Computed values

| crystal | space group | theory | remark | result | measured |
|---|---|---|---|---|---|
| lutetium metaphosphate | Cc | HSE06 hybrid DFT | - | ε_inf 2.41; optical index n 1.55; linear birefringence 0.021; electronic zero-frequency reflectivity R(0) 0.047; electronic polarisability 14.1 Å³ per formula unit | - |
| BaMgMo2O8 | P-3m1 | r2SCAN meta-GGA | - | ε_inf 2.95; optical index n 1.72; linear birefringence 0.081; electronic zero-frequency reflectivity R(0) 0.070; electronic polarisability 19.0 Å³ per formula unit; maximum polar-mode LO frequency ω_LO 964 cm-1 | - |
| Ca1 Cr1 O7 P2 | P-1 | HSE06 hybrid DFT | - | ε_inf 2.83; optical index n 1.68; linear birefringence 0.030; electronic zero-frequency reflectivity R(0) 0.065; electronic polarisability 11.9 Å³ per formula unit | - |
| Li2B2S5 | Cmcm | r2SCAN meta-GGA | - | ε_inf 3.82; ionic part of the relative permittivity 2.13; optical index n 1.96; linear birefringence 0.389; electronic zero-frequency reflectivity R(0) 0.105; electronic polarisability 20.7 Å³ per formula unit | - |
| BaZrTeO6 | P-31c | r2SCAN meta-GGA | - | ε_inf 3.38; ionic part of the relative permittivity 8.16; optical index n 1.84; linear birefringence 0.192; electronic zero-frequency reflectivity R(0) 0.087; electronic polarisability 15.4 Å³ per formula unit | - |
| K2UBr5 | Pnma | r²SCAN+U and PBEsol+U | - | ε_inf 3.49; ionic part of the relative permittivity 4.15; optical index n 1.87; linear birefringence 0.051; electronic zero-frequency reflectivity R(0) 0.092; electronic polarisability 28.5 Å³ per formula unit | - |
| As1 O5 Ta1 | P4/n | r2SCAN meta-GGA | - | ε_inf 4.02; ionic part of the relative permittivity 10.5; optical index n 2.00; linear birefringence 0.030; electronic zero-frequency reflectivity R(0) 0.112; electronic polarisability 10.4 Å³ per formula unit | - |
| RbInMo2O8 | P-3m1 | r2SCAN meta-GGA | has imaginary modes | ε_inf 2.88; ionic part of the relative permittivity 3.28; optical index n 1.70; linear birefringence 0.055; electronic zero-frequency reflectivity R(0) 0.067; electronic polarisability 20.7 Å³ per formula unit | - |
| Ba2GeTe2F2 | P-4m2 | HSE06 hybrid DFT | - | ε_inf 6.26; optical index n 2.50; linear birefringence 0.436; electronic zero-frequency reflectivity R(0) 0.184; electronic polarisability 30.7 Å³ per formula unit | - |
| Ga2 In1 Te3 | C2/m | r²SCAN and r²SCAN+rVV10 | - | ε_inf 8.81; ionic part of the relative permittivity 2.30; optical index n 2.97; linear birefringence 0.309; electronic zero-frequency reflectivity R(0) 0.246; electronic polarisability 33.3 Å³ per formula unit | - |
| SrTi4(AsO4)6 | R-3 | HSE06 hybrid DFT | - | ε_inf 3.45; optical index n 1.86; linear birefringence 0.004; electronic zero-frequency reflectivity R(0) 0.090; electronic polarisability 52.8 Å³ per formula unit | - |
| Br6 Cd1 K4 | R-3c | HSE06 hybrid DFT | - | ε_inf 2.84; optical index n 1.68; linear birefringence 0.005; electronic zero-frequency reflectivity R(0) 0.065; electronic polarisability 32.2 Å³ per formula unit | - |
| Mn2FeWO6 | P1 | r²SCAN+U and HSE06 | - | ε_inf 5.09; ionic part of the relative permittivity 17.9; optical index n 2.26; linear birefringence 0.072; electronic zero-frequency reflectivity R(0) 0.149; electronic polarisability 15.6 Å³ per formula unit | - |
| AgCoRhF6 | P312 | HSE06 hybrid DFT | - | ε_inf 2.66; optical index n 1.63; linear birefringence 0.080; electronic zero-frequency reflectivity R(0) 0.058; electronic polarisability 10.8 Å³ per formula unit | - |
| Li3Sr2TaN4 | Pnnm | HSE06 hybrid DFT | - | ε_inf 4.83; optical index n 2.20; linear birefringence 0.050; electronic zero-frequency reflectivity R(0) 0.140; electronic polarisability 18.2 Å³ per formula unit | - |
| alpha-platinum dioxide | P63mc | HSE06 hybrid DFT | - | ε_inf 6.71; optical index n 2.59; linear birefringence 1.110; electronic zero-frequency reflectivity R(0) 0.196; electronic polarisability 5.44 Å³ per formula unit | - |
| P2 Si1 Sr1 | I-42d | HSE06 hybrid DFT | - | ε_inf 8.18; optical index n 2.86; linear birefringence 0.204; electronic zero-frequency reflectivity R(0) 0.232; electronic polarisability 15.5 Å³ per formula unit | - |
| Pt1 Sn1 Zr1 | F-43m | r2SCAN meta-GGA | - | ε_inf 15.6; ionic part of the relative permittivity 4.11; optical index n 3.95; linear birefringence 0.000; electronic zero-frequency reflectivity R(0) 0.355; electronic polarisability 12.8 Å³ per formula unit | - |
| InO(OH) | Pmn21 | HSE06 hybrid DFT | - | ε_inf 3.65; optical index n 1.91; linear birefringence 0.018; electronic zero-frequency reflectivity R(0) 0.098; electronic polarisability 4.50 Å³ per formula unit | - |
| Cl1 Na3 O4 W1 | P4/nmm | HSE06 hybrid DFT | - | ε_inf 2.49; optical index n 1.58; linear birefringence 0.001; electronic zero-frequency reflectivity R(0) 0.050; electronic polarisability 11.7 Å³ per formula unit | - |
| B1 strontium sulfide | - | DFT-LDA | - | ε_inf 4.99 | electronic permittivity 4.4 (rock-salt) |
| Ge1 Mg1 Se3 | P21/m | HSE06 hybrid DFT | - | ε_inf 6.13; optical index n 2.48; linear birefringence 0.279; electronic zero-frequency reflectivity R(0) 0.180; electronic polarisability 19.6 Å³ per formula unit | - |
| Mg2 Ni1 O3 | P-3m1 | r²SCAN+U and HSE06 | - | ε_inf 3.49; ionic part of the relative permittivity 6.68; optical index n 1.87; linear birefringence 0.032; electronic zero-frequency reflectivity R(0) 0.091; electronic polarisability 6.00 Å³ per formula unit | - |
| O11 Sr3 Te4 | P-1 | r2SCAN meta-GGA | - | ε_inf 3.71; ionic part of the relative permittivity 10.9; optical index n 1.93; linear birefringence 0.191; electronic zero-frequency reflectivity R(0) 0.100; electronic polarisability 34.2 Å³ per formula unit | - |
| N2 Sc1 Y1 | P4/mmm | r2SCAN meta-GGA | has imaginary modes | ε_inf 10.5; optical index n 3.23; linear birefringence 0.064; electronic zero-frequency reflectivity R(0) 0.278; electronic polarisability 9.52 Å³ per formula unit; maximum polar-mode LO frequency ω_LO 621 cm-1 | - |
| Ca1 Ni1 O4 Pt1 | Imma | r²SCAN+U and HSE06 | - | ε_inf 4.44; ionic part of the relative permittivity 4.26; optical index n 2.11; linear birefringence 0.349; electronic zero-frequency reflectivity R(0) 0.127; electronic polarisability 11.1 Å³ per formula unit | - |
| Cu2 La1 O4 | I41/a | r²SCAN and HSE06 | - | ε_inf 5.83; ionic part of the relative permittivity 6.99; optical index n 2.41; linear birefringence 0.371; electronic zero-frequency reflectivity R(0) 0.172; electronic polarisability 12.4 Å³ per formula unit | - |
| Ga1 O7 Sb1 Y2 | Imma | r2SCAN meta-GGA | - | ε_inf 4.04; ionic part of the relative permittivity 15.6; optical index n 2.01; linear birefringence 0.028; electronic zero-frequency reflectivity R(0) 0.113; electronic polarisability 15.9 Å³ per formula unit | - |
| Cl3 Hg2 K1 O3 S1 | Cmc21 | HSE06 hybrid DFT | - | ε_inf 3.16; optical index n 1.78; linear birefringence 0.101; electronic zero-frequency reflectivity R(0) 0.078; electronic polarisability 21.1 Å³ per formula unit | - |
| Al1 As2 K1 O7 | P-1 | HSE06 hybrid DFT | - | ε_inf 2.69; optical index n 1.64; linear birefringence 0.047; electronic zero-frequency reflectivity R(0) 0.059; electronic polarisability 12.7 Å³ per formula unit | - |
| LiCrS2 | P-3m1 | HSE06 hybrid DFT | - | ε_inf 7.01; optical index n 2.65; linear birefringence 0.466; electronic zero-frequency reflectivity R(0) 0.204; electronic polarisability 10.0 Å³ per formula unit | - |
| Mn1 Se1 Te1 Zn1 | R3m | HSE06 hybrid DFT | - | ε_inf 6.26; optical index n 2.50; linear birefringence 0.040; electronic zero-frequency reflectivity R(0) 0.184; electronic polarisability 16.1 Å³ per formula unit | - |